First-principles data

According to r²SCAN, Sr3HgPtO6 (R-3c) has an enthalpy of formation of -2.0 eV atom⁻¹. At the r²SCAN level, Ca4HfO4 (P4/nmm) shows a bulk elastic modulus of 114 GPa. At the r²SCAN level, Zr2TiNi2Pd2As4 (Pm) shows a zz component of the Ti electric-field-gradient tensor in its principal axis system of 0.72 ×10²¹ V/m², an EFG asymmetry parameter η at the Ti site of 0.96, an unsigned quadrupole coupling constant (QCC) of Ti of 4.28 MHz and a maximum titanium nuclear quadrupole resonance (NQR) frequency of 0.827 MHz. At the r²SCAN+rVV10 level, Fe4S3 (P4/nmm) shows a ρ_calc of 4.36 g/cc, a formation energy with respect to competing phases of 64 meV/atom, an energy of cohesion of 4.52 eV atom⁻¹ and a N(E_F) of 0.10 per eV per atom. According to r²SCAN+U, TlAgNpBr6 (P-31c) has a magnetization of 0.11 T. According to r²SCAN with HSE06 band edges, Co on Mg's site in SrMgSbF (P4/nmm) (in the growth that favours it most) (remark: further charges may be stable) has a defect formation energy ΔH_D,q (q = +3, E_F = E_V) of 1.59 eV, a defect formation energy ΔH_D,q (q = +2, E_F = E_V) of 1.03 eV, a defect formation energy ΔH_D,q (q = 0, E_F = E_V) of 0.69 eV, a defect formation energy ΔH_D,q (q = -1, E_F = E_V) of 1.64 eV and a defect formation energy ΔH_D,q (q = -2, E_F = E_V) of 3.91 eV. According to r²SCAN+D3(BJ), WMo3Se4Te4 (P3m1) (+2.25% shear, axes [1-100] and [11-20]) has an energy relative to the unstrained structure of 2.249 meV/atom and a τ_shear of 1.399 GPa. At the SevenNet-0 (machine-learned potential) level, HfZr3Pd6Ag2 (I4mm) shows a v_t (polycrystal) of 1.545 km s⁻¹ and a Θ_D (elastic) of 199.6 K. At the r²SCAN+rVV10 level, P6/mmm YCu5(0001) on Fm-3m CaF2(111) shows a shortest interatomic distance across the interface of 2.11 angstrom and a potential step due to the interface dipole of 0.47 eV. According to HSEsol, the (10-10) Cs2PtF6 surface (P-3m1) (10.7 Å slab) has a calculated band gap of 4.8 eV. According to r²SCAN, La8CoIrPd2 (P2/m) has a D(E_F) with spin-orbit interaction of 0.78 per eV per atom. According to r²SCAN+U, CsV3[BP2O8(OH)2]2·2H2O (C2/m) has a net spin moment of 0.1 μB per atom. According to r²SCAN+rVV10, C8H10N4O5 (P-1) has a calculated band gap of 2.9 eV. At the PBEsol level, Hf2MoIn (P4/mmm) (at p = 2 GPa) shows an electronic density of states near the Fermi level (within about 0.2 eV) of 0.556 states/eV per atom and a mean magnitude of the group velocity on the Fermi surface of 4.312 10⁵ m/s. According to r²SCAN, Mg3Cu2Zn9 (Immm) has an unscreened free-electron (Drude) plasma energy of 6.90 eV, a lowest principal unscreened plasma frequency of 6.13 eV, an energy of the lowest plasmon mode of 12.34 eV, a localized surface plasmon resonance quality factor −ε_1/ε_2 at 633 nm of 1.4, a percentage of solar radiation absorbed by an opaque slab of 19 % and a visible light transmittance of a 10 nm film of 20 %. At the r²SCAN level, Y2AgO2 (I4/mmm) shows an enthalpy of formation of -2.6 eV atom⁻¹.